formula  symmetry  system  theory  remark  result
Sr$_5$Ag  P4/mmm, no. 123  ε$_{biax}$ = +2% in the (100) plane  PBEsol  -  volume 44.8 Å³ per atom
SrSeO$_3$  P2$_1$/m, no. 11  -  r2SCAN  -  distance to the next valence band 0.00 eV
ZnAl3  R-3m  -  r2SCAN  -  nearest neighbours (Zn–Al) 2.77 Å; nearest neighbours (Al–Al) 2.81 Å
CaAu$_2$F$_8$  I422, no. 97  -  r2SCAN  -  mean phonon frequency (Ca) 208 cm-1; mean phonon frequency (Au) 147 cm-1; mean phonon frequency (F) 313 cm-1
In$_2$Te$_5$(I)  -  conduction electrons  r2SCAN + SOC  The undoped crystal's own electrons and holes change the coefficient by 10 μV/K or more up to 10¹⁸ per cm³ at 900 K, and the second set's often at heavier doping and lower temperature too. Those values hang on the gap, and on giving electrons and holes the same relaxation time. r2SCAN usually makes a gap too narrow. HSE06 gives these bands a gap of 1.22 eV  Seebeck coefficient at 600 K (doping 1e+18 per cm³) -528 μV/K; Seebeck coefficient at 600 K (doping 1e+19 per cm³) -333 μV/K; Seebeck coefficient at 600 K (doping 1e+20 per cm³) -158 μV/K
V$_3$Ni$_5$Sb$_5$  C2, no. 5  -  r2SCAN  -  energy above hull 0.0 meV/atom; cohesive energy 4.11 eV/atom; density 7.40 g/cm³; formation energy with spin-orbit coupling -0.256 eV/atom
LiGaSSe  I2$_1$2$_1$2$_1$, no. 24  ε$_{biax}$ = -1% in the (010) plane  SevenNet-0 (machine-learned potential)  -  lowest optical phonon at the zone centre (negative if imaginary) 81.66 cm⁻¹
ZrPd5Ga2  I4/mmm  -  r2SCAN  -  elastic constant (C11) 227 GPa; elastic constant (C12) 133 GPa; elastic constant (C13) 163 GPa; elastic constant (C33) 204 GPa; elastic constant (C44) 89.9 GPa; elastic constant (C66) 80.5 GPa
Sc$_4$Au$_2$In$_5$  P2/m, no. 10  -  r2SCAN  -  elastic constant (C11) 127 GPa; elastic constant (C12) 49.3 GPa; elastic constant (C13) 60.6 GPa; elastic constant (C22) 108 GPa; elastic constant (C23) 56.1 GPa; elastic constant (C33) 144 GPa
Lu (10$\bar{1}$1) on top of YNiSb (110)  -  -  r2SCAN+rVV10 with HSE06 band edges  this method failed a lab check: a barrier's change between two metals on one substrate  electron barrier 0.17 eV; hole barrier 0.23 eV
La$_2$Pt$_2$Ga  Cmmm, no. 65  -  r2SCAN  -  mean Bader basin volume (La) 22.0 Å³; mean Bader basin volume (Pt) 25.3 Å³; mean Bader basin volume (Ga) 26.2 Å³
La$_3$TaO$_7$  Cmmm, no. 65  conduction electrons  r2SCAN + SOC  -  Seebeck coefficient at 600 K (doping 1e+18 per cm³) -680 μV/K; Seebeck coefficient at 600 K (doping 1e+19 per cm³) -482 μV/K; Seebeck coefficient at 600 K (doping 1e+20 per cm³) -285 μV/K; Seebeck coefficient at 600 K (doping 1e+21 per cm³) -99 μV/K
K$_2$CaThTe$_4$  P2/m, no. 10  -  r2SCAN+rVV10  -  volume 36.8 Å³ per atom
CoSnF$_6$(01$\bar{1}$2) surface  R$\bar{3}$, no. 148  -  r2SCAN  -  surface ionization energy 7.47 eV
CdZnTeSe  Cc, no. 9  -  HSE06 + SOC  -  undoped Seebeck coefficient (best conducting, 900 K) -539 μV/K; undoped Seebeck coefficient (second, 900 K) -648 μV/K; undoped Seebeck coefficient (third, 900 K) -693 μV/K
LuZr$_3$  P$\bar{6}$m2, no. 187  -  LDA (VWN)  -  theoretical band gap 0.00 eV
C$_5$H$_3$NOS  P2$_1$/c, no. 14  -  r2SCAN+rVV10  -  mean Bader charge (C) 0.26 e; mean Bader charge (H) 0.30 e; mean Bader charge (O) -1.22 e; mean Bader charge (N) -1.32 e; mean Bader charge (S) 0.36 e
Sr$_4$As$_2$O  I4/mmm, no. 139  point defect $\mathrm{Va_{O}}$, in the growth regime where the defect forms most readily  r2SCAN+rVV10 with HSE06 band edges  further charges may be stable  formation energy with Fermi level in mid gap 0.04 eV
LiMgHgF$_6$  C2/c, no. 15  -  r2SCAN shifted to the HSE06 gap  -  refractive index at long wavelengths 2.20; electronic permittivity 4.85; birefringence at long wavelengths 0.309; birefringence at 589 nm 1.274; onset of direct absorption at 1 per μm 1.58 eV
TiNbPd$_2$  P4/mmm, no. 123  -  r2SCAN  -  quadrupole coupling size (Nb) 12.7 MHz; highest NQR line (Nb) 2.12 MHz; field gradient Vzz (Pd) 0.29 ×10²¹ V/m²; field gradient's asymmetry (Pd) 0.35; quadrupole coupling size (Pd) 4.55 MHz; highest NQR line (Pd) 1.34 MHz
Sc$_4$Pd$_2$ZnGa  R$\bar{3}$m, no. 166  -  r2SCAN  -  unscreened plasma energy of free electrons 5.05 eV; lowest plasmon 13.18 eV; sunlight absorbed by an opaque piece 45 %; daylight through a 10 nm film 48 %; width of hyperbolic range 0.00 eV; mean interband ε2 from 800 to 2500 nm 11
LiMgIn$_2$S$_4$  Imma, no. 74  -  r2SCAN  -  formation energy -1.04 eV per atom
Mo$_3$Se$_2$S$_4$  P$\bar{6}$m2, no. 187  -  r2SCAN and r2SCAN+rVV10  signs depend on the cell's orientation  Pockels coefficient (r22) -0.16 pm/V
GeNb$_2$O$_6$  R3m, no. 160  -  r2SCAN  -  rms displacement along one axis at 298 K (Ge) 0.101 Å; rms displacement along one axis at 298 K (Nb) 0.074 Å; rms displacement along one axis at 298 K (O) 0.094 Å